Crystal & Symmetry & Case & Method & Result \\
\hline
Mg14CoVO16 & Pmmm & - & r2SCAN+U & √⟨u_a²⟩ of V at 298 K 0.052 Å; rms vibrational amplitude of V in the b direction at 298 K 0.054 Å; V c-axis RMS displacement at 298 K 0.054 Å; √⟨u_a²⟩ of O at 298 K 0.063 Å; rms vibrational amplitude of O in the b direction at 298 K 0.063 Å; O c-axis RMS displacement at 298 K 0.063 Å \\
Ga$_{8}$IrZr$_{2}$ & P4/mmm & - & r2SCAN meta-GGA & average volume per atom 17.1 A^3/atom \\
Ag$_{3}$Pd$_{4}$Te & I4/mmm & - & r2SCAN meta-GGA & formation energy -0.14 eV per atom \\
GaInAs$_{2}$ & I-42d & indium-site magnesium & HSE06 hybrid DFT & E(−/0) - E$_{VBM}$ 0.02 eV; E$_{CBM}$ - E(−/0) 0.84 eV \\